When SrPdZn₂Ge in #44 is calculated with r²SCAN, the average net Bader charge per Sr atom is 1.40 e, the average net Bader charge per Pd atom is -0.71 e, the average net Bader charge per Zn atom is -0.07 e and the average net Bader charge per Ge atom is -0.55 e.

When Pd₂InSb in #14 is calculated with PET-MAD-S 1.6 (machine-learned potential), the formation energy is -0.5 eV atom⁻¹.

We ran r²SCAN+rVV10 on NiTeSe₅ in #1 and found that its net magnetization is 0.0 Bohr magnetons per atom.

When CuGa₂Se₃Br in #8 is calculated with r²SCAN+rVV10, the average net Bader charge per Cu atom is 0.44 e, the average net Bader charge per Ga atom is 1.10 e, the average net Bader charge per Se atom is -0.71 e and the average net Bader charge per Br atom is -0.50 e.

When N on Al's site in GaAl2N3 in Cc (site 4a at 0.5 0.08 0.5) is calculated with r²SCAN with HSE06 band edges (remark: further charges may be stable), the transition level ε(2+/+) measured from the VBM is 1.19 eV, the transition level ε(2+/+) measured down from the CBM is 3.37 eV, the transition level ε(+/−) measured from the VBM is 2.54 eV, the transition level ε(+/−) measured down from the CBM is 2.02 eV, the transition level ε(−/2−) measured from the VBM is 4.21 eV and the transition level ε(−/2−) measured down from the CBM is 0.35 eV.

We ran r²SCAN+rVV10 on BaGdCl₅ in #15 and found that its magnetic polarization J is 0.46 T.

When NaCr₂AmO₈ in #119 is calculated with r²SCAN, the minimum Cr–O interatomic distance is 1.64 Å, the minimum Am–O interatomic distance is 2.38 Å and the minimum Na–O interatomic distance is 2.40 Å.

We ran r²SCAN+U on Mn₃CrO₆ in #148 and found that its Curie temperature TC is 159 K, its mean-field ordering temperature is 219 K, its Curie-Weiss temperature θCW is 199 K, its magnon band width is 65 meV, its magnon stiffness is 42 meV Å² and its Aex is 2.5 pJ/m.

We ran r²SCAN on CuAlSnS₄ in #82 and found that its lowest optical-branch frequency at the BZ center (negative for an imaginary mode) is 85.35 cm^-1.

We ran r²SCAN on VPt₁₂Sn₃ in #123 and found that its volume is 16 Å3/atom.

We ran r²SCAN on InAsO₃ in #160 (at 600 K) and found that its a-axis lattice thermal conductivity of a single 100 nm grain is 2.6 W m⁻¹ K⁻¹, its phonon thermal conductivity in the b direction inside one 100 nm grain is 2.6 W m⁻¹ K⁻¹ and its intragrain lattice thermal conductivity along c for a grain size of 100 nm is 1.7 W m⁻¹ K⁻¹.

When LaRhAu₂ in #15 is calculated with r²SCAN, the interband contribution to ε2 at 3 eV is 14 and the interband contribution to ε2 at 5 eV is 8.5.

When HfGeSeTe₃ in #36 (at 2 GPa) is calculated with rev-vdW-DF2, the volume is 27 Å3/atom.

When the (110) facet of V₃Te in #223 (top layer V, then V and V) is calculated with r²SCAN, the vacuum work function is 3.7 eV.

When YMgInGe₂ in #156 is calculated with r²SCAN, the minimum Mg–Ge interatomic distance is 2.67 Å, the minimum In–Ge interatomic distance is 2.72 Å and the minimum Y–Ge interatomic distance is 2.99 Å.

When a V_O center in In₆TeO₁₂ in #148 (site 18f at 0.02 0.22 0.4) is calculated with HSE (remark: further charges may be stable), the transition level ε(2+/0) measured from the VBM is 2.81 eV and the transition level ε(2+/0) measured down from the CBM is 0.06 eV.